Calculated properties

Crystal, Symmetry, Case, Functional, Remark, Result
CoMnO10Si2Sr2, "P-1, triclinic", -, r²SCAN, -, volume per atom 11.6 Å³/atom
BiAs (bismuth arsenide), "C2/m, monoclinic", -, r²SCAN+rVV10, -, volume per atom 28.6 Å³/atom
Y2CoOs3Si4 (yttrium cobalt osmium silicide), "C222, orthorhombic", -, r²SCAN, -, calculated E_gap 0.00 eV
BaSr2Zn3O6 (barium strontium zinc oxide), "C2, monoclinic", under an applied pressure of 6 GPa, r²SCAN, without LO-TO splitting, ω_max(Γ) 697 1/cm
Fe4CoRh intermetallic, "F-43m, cubic", -, HSE06, -, DOS within ~0.2 eV of EF 0.263 states/eV per atom; electron spin polarization in an energy window around EF -14.03 %; GH 67.56 GPa; isotropic Young's modulus in the Voigt–Reuss–Hill (VRH) scheme 177.1 GPa; elastic stiffness constant C11 273.2 GPa; elastic stiffness constant C12 97.11 GPa
P-62m TaN(10-10) on Pnma Ni2Si(100), -, -, r²SCAN+rVV10, -, work of separation 3.74 J/m²; shortest interfacial contact distance 1.86 Å; Φ(TaN) − Φ(Ni2Si) -0.73 eV
BaBiCuF7 (barium bismuth copper fluoride), "P1, triclinic", -, r²SCAN, -, volume per atom 14.5 Å³/atom
Sr2PdCuAs4 (strontium palladium copper arsenide), "Amm2, orthorhombic", -, r²SCAN, -, main component Vzz of the EFG tensor at Cu 1.28 ×10²¹ V/m²; asymmetry parameter η of the Cu EFG tensor 0.44; modulus of the copper nuclear quadrupole coupling e²Qq/h 6.83 MHz; max. NQR freq. (Cu) 3.52 MHz
K4CuCl5, P21/m, -, HSE06, -, calculated E_gap 4.41 eV
SrNi9P5 (strontium nickel phosphide), "P63/mmc, hexagonal", -, r²SCAN, -, Sr-4d N(EF) per eV per Sr atom 0.48; Ni-3d N(EF) per eV per Ni atom 0.58; P-3p N(EF) per eV per P atom 0.37
CsPS4Zn, "P21/m, monoclinic", -, r²SCAN+rVV10, -, modulus of the zinc nuclear quadrupole coupling e²Qq/h 13.8 MHz; max. NQR freq. (Zn) 3.92 MHz; main component Vzz of the EFG tensor at P 1.02 ×10²¹ V/m²; asymmetry parameter η of the P EFG tensor 0.46
Cmcm ScGe2(010) on I4/m Ba2CaWO6(110), -, -, r²SCAN+rVV10, this method failed a lab check: work of separation, work of separation 1.58 J/m²
Cu4Au3Al intermetallic, "P4/mmm, tetragonal", -, r²SCAN, -, Bader volume averaged over Cu sites 12.4 Å³; Bader volume averaged over Au sites 18.7 Å³; Bader volume averaged over Al sites 6.9 Å³
NaCuZnF6 (sodium copper zinc fluoride), "P-31c, trigonal", -, r²SCAN, -, hole effective mass in the ab plane 8.1 m₀
C11H10O3, P21, -, r²SCAN with spin–orbit coupling, -, energy separation of the spin-split valence bands 0.00 meV; conduction-band spin splitting Δc 0.00 meV
Ca4Ta2O9 (calcium tantalum oxide), "P-3c1, trigonal", electrons, r²SCAN with spin–orbit coupling, "The electrons are so heavy that they may hop rather than move in bands, which the calculation assumes", Seebeck coefficient at 300 K and a carrier concentration of 1e+18 cm⁻³ -764 uV/K; Seebeck coefficient at 300 K and a carrier concentration of 1e+19 cm⁻³ -566 uV/K; Seebeck coefficient at 300 K and a carrier concentration of 1e+20 cm⁻³ -369 uV/K; Seebeck coefficient at 300 K and a carrier concentration of 1e+21 cm⁻³ -178 uV/K